{"formula": "kappa-Hf₉Mo₄S", "xc": "DFT (r2SCAN)", "average partial charge on hafnium by Bader partitioning [e]": 0.78, "average partial charge on molybdenum by Bader partitioning [e]": -1.32, "average partial charge on sulfur by Bader partitioning [e]": -1.75}
{"formula": "KNaS", "sg": "Pnma", "case": "interstitial Na, in the growth that favours it most", "xc": "r²SCAN with HSE06 band edges", "defect formation energy at the valence band maximum (q = +1) [eV]": -1.45, "defect formation energy at the valence band maximum (q = 0) [eV]": 2.10}
{"formula": "AgBiMg₃", "sg": "P2₁/m, monoclinic", "xc": "DFT (r2SCAN)", "elastic modulus c44 [GPa]": 21.1, "elastic modulus c55 [GPa]": 11.9, "elastic modulus c66 [GPa]": 13.8, "elastic modulus c15 [GPa]": -0.2, "elastic modulus c25 [GPa]": -1.1, "elastic modulus c35 [GPa]": 5.5}
{"formula": "GaP/ZnS heterostructure on GaP(110)", "lab value": "the interface of ZnS with GaP: valence band offset = 0.83 eV (GaP's edge is the higher)", "xc": "HSE06 + SOC", "valence band offset ΔE_v (positive if lower in ZnS) [eV]": 1.06, "calculated band gap of GaP [eV]": 2.22, "calculated band gap of ZnS [eV]": 3.25}